Computed values

Nb2TcB2 (P4/mbm) by DFT-r2SCAN -> volume of the conventional unit cell (Z = 2) 119.3 Å³
Sb2STe2 (Cm) by DFT (LDA) -> volume of the unit cell 557.6 Å³, number of atoms in the cell 20
hexagonal Na₃P (P6₃/mmc) by DFT (LDA) -> cell volume 174.8 Å³, number of formula units Z 2
antifluorite Mg₂Sn (Fm3̄m) by SevenNet-l3i5 (machine-learned potential) -> unit cell volume 316.3 Å³, number of atoms in the cell 12